Simulation summary

tetragonal Ta5Mn4Ni in No. 123 by MACE-MPA-0 (machine-learned potential) → cell volume V 143.4 Å³, number of formula units Z 1, volume per atom 14.34 Å³
tetragonal Ta2WCu2Si2 in No. 139 by PBE → unit-cell volume 202.6 Å³, number of atoms in the cell 14, volume per atom 14.47 Å³
monoclinic BaCaCuF7 in No. 14 by r²SCAN → volume of the conventional unit cell 558.0 Å³, number of formula units Z 4, volume per atom 13.95 Å³
trigonal MgHg2O3 in No. 156 by r²SCAN → cell volume (6 atoms) 92.50 Å³